DFT results

r²SCAN+rVV10 gives CdAlSbSe [R3m, No. 160] an electron mass (in the ab plane) of 0.16 m_e and an electron mass (along c) of 0.11 m_e.
DFT-r2SCAN gives Sr3SeF3 [R-3, No. 148] an electron mass (in the ab plane) of 1.6 m_e and an electron mass (along c) of 2.1 m_e.